When electrons in Cs(NH3)NH2 (Pnma) is calculated with r2SCAN + SOC, the Seebeck coefficient α for a doping density of 1e+18/cm³ at 600 K is -475 uV/K, the Seebeck coefficient α for a doping density of 1e+19/cm³ at 600 K is -280 uV/K and the Seebeck coefficient α for a doping density of 1e+20/cm³ at 600 K is -112 uV/K.
We ran DFT (r2SCAN) on AlAsTe (Pca21) and found that its rms vibrational amplitude of Te in the a direction at 298 K is 0.081 Å, its rms displacement u$_{rms}$ of Te along [010] at T = 298 K is 0.081 Å and its u$_{rms}$,∥c(Te, 298 K) is 0.081 Å.
When the point defect $\mathrm{Ti_{Sn}}$ in cobalt distannide (No. 140) (1 in every 16 substituted) is calculated with optB88-vdW (remark: doubtful: it includes the strain energy of another functional's geometry), the substitution energy E$_{sub}$ is -0.81 eV.
We ran r2SCAN+rVV10 on antimony selenide (No. 12) (non-spin-polarized) and found that its E$_{form}$ is -0.27 eV per atom. Measurements on Sb2Se3 (orthorhombic, Pnma) find a formation enthalpy of -127.6 kJ/mol (298 K).